DFT results

tetragonal BVO4 (#141)
functional: DFT-PBEsol
298.15 K entropy: 61.86 J/(mol K)

Ni4SnSb (P4mm), +4.5% shear strain between [001] and [110]
functional: PBEsol+DMFT
electronic specific heat coefficient: 13.158 mJ/(mol K²)

monoclinic K2AgCu2Cl6 (#12)
functional: r2SCAN+U+rVV10
E above hull: 58 meV atom⁻¹
electronic DOS g(E_F): 0.24 per eV per atom
bare linear specific-heat coefficient γ_b: 6.2 mJ/(mol K²)
ρ_calc: 3.20 g/cm³

Sr12Fe8O27 (P-1)
functional: r2SCAN+U
E above hull: 0.0 meV atom⁻¹
electronic DOS g(E_F): 0.08 per eV per atom
bare linear specific-heat coefficient γ_b: 8.9 mJ/(mol K²)
ρ_calc: 5.32 g/cm³

monoclinic Sr2(O2)F2 (#12)
functional: DFT-r2SCAN
heat capacity C_v at 50 K: 24.0 J/(mol K)
heat capacity C_v at 100 K: 70.8 J/(mol K)
heat capacity C_v at 200 K: 115.2 J/(mol K)
heat capacity C_v at 298 K: 130.2 J/(mol K)
heat capacity C_v at 600 K: 143.4 J/(mol K)
heat capacity C_v at 1000 K: 147.6 J/(mol K)

tetragonal LaPd2Al2 (#129)
functional: a learned potential, harmonic, on a structure that the potential relaxed and DFT didn't
edge ratio ν_high/ν_low of the lowest-lying vibrational band gap predicted by an ML potential (1 for a gapless spectrum): 1.62
ZPE (MLIP): 30.5 meV atom⁻¹
vibrational contribution to the entropy at T = 298 K (ML potential): 180.5 J/(mol K)

monoclinic Sc3PTe2 (#12)
functional: DFT-r2SCAN
E above hull: 36 meV atom⁻¹
crystal binding energy relative to isolated atoms: 4.82 eV/atom
electronic DOS g(E_F): 0.58 per eV per atom
bare linear specific-heat coefficient γ_b: 8.16 mJ/(mol K²)
ρ_calc: 5.03 g/cm³
spin-orbit-corrected formation energy per atom: -1.482 eV/atom

La2CoIr3B4C2 (P-4m2)
functional: PBEsol+DMFT
electronic specific heat coefficient: 17.28 mJ/(mol K²)